Computed values

Compound & Symmetry & Case & Method & Remark & Result \\
\hline
rubidium lithium cadmium oxide (RbLiCdO$_2$) & #12 & (001)-plane biaxial strain: +3%, cell clamped out of plane & DFT (PBEsol) & - & lowest optical phonon at the zone centre (negative if imaginary) 50.32 cm⁻¹ \\
beryllium zinc telluride (BeZn$_3$Te$_4$) & #121 & +2% biaxial strain parallel to (001) & DFT (r2SCAN) & - & lowest optical phonon at the zone centre (negative if imaginary) 64.98 cm⁻¹; mean electronic relative permittivity 7.630; long-wavelength refractive index (mean over directions) 2.762; birefringence (extraordinary less ordinary index) -0.052 \\
Ag$_2$CO$_3$ & #11 & - & DFT (PBEsol) & - & lowest optical phonon at the zone centre (negative if imaginary) 17.29 cm⁻¹ \\
intermetallic HfCuRhIn & #216 & - & WC & - & lowest optical phonon at the zone centre (negative if imaginary) 110.2 cm⁻¹ \\
ZrTi2N3 & P4/mmm & - & PET-OMat-S (machine-learned potential) & - & lowest optical phonon at the zone centre (negative if imaginary) 101.9 cm⁻¹ \\
ordered Hf$_{0.5}$Ti$_{0.5}$Se$_2$ & #10 & - & r2SCAN+D3(BJ) & - & lowest optical phonon at the zone centre (negative if imaginary) -47.97 cm⁻¹ \\
zinc selenide (ZnSe) & - & -1.5% [001] uniaxial strain & DFT (PBEsol) & - & lowest optical phonon at the zone centre (negative if imaginary) 209.1 cm⁻¹ \\
SrPdIn & P-6m2 & - & SevenNet-l3i5 (machine-learned potential) & doubtful: it relaxed to a cell whose proportions differ from the given one's by over 8% & lowest optical phonon at the zone centre (negative if imaginary) 71.50 cm⁻¹ \\
TaNbV3 & Cm & at 3 GPa & DFT (PBEsol) & - & lowest optical phonon at the zone centre (negative if imaginary) 137.9 cm⁻¹ \\
magnesium tin oxide (MgSnO$_3$) & #11 & +3% biaxial strain parallel to (001) & MACE-MPA-0+D3(BJ) (machine-learned potential) & - & lowest optical phonon at the zone centre (negative if imaginary) 96.36 cm⁻¹ \\
Mg5HgO6 & C2/m & - & DFT (PBEsol) & - & lowest optical phonon at the zone centre (negative if imaginary) 108.7 cm⁻¹ \\
ordered FrZn$_{0.5}$Cd$_{0.5}$I$_3$ & #164 & - & PET-MAD-S 1.6 (machine-learned potential) & - & lowest optical phonon at the zone centre (negative if imaginary) 23.72 cm⁻¹ \\
Ti$_2$IrRhCo$_2$Al$_2$ & #115 & - & PET-OMat-S (machine-learned potential) & - & lowest optical phonon at the zone centre (negative if imaginary) 128.3 cm⁻¹ \\
HgZn4Te5 & R3m & at 0.5 GPa & Stillinger-Weber (force field) & - & lowest optical phonon at the zone centre (negative if imaginary) 27.08 cm⁻¹ \\
intermetallic Mo$_3$In & #123 & - & hybrid DFT (HSE06) & - & lowest optical phonon at the zone centre (negative if imaginary) 121.8 cm⁻¹ \\
sodium yttrium indium bromide (NaYIn$_2$Br$_6$) & #146 & - & DFT (PBEsol) & - & lowest optical phonon at the zone centre (negative if imaginary) 38.79 cm⁻¹; mean electronic relative permittivity 4.108; long-wavelength refractive index (mean over directions) 2.027; birefringence (extraordinary less ordinary index) -0.051 \\